Simulation summary

Crystal	Space group	Case	Theory	Result
strontium hexahydroxozincate	P21/c, no. 14	-	r²SCAN	bulk elastic modulus 61 GPa
Ag6 O20 Te4 W3	C2/c, no. 15	F on the O site (FO), site 8f at 0.08 0.12 0.95, in equilibrium with the phases into which the crystal would decompose	r2SCAN with HSE06 band edges	E_form (E_F at midgap) 0.95 eV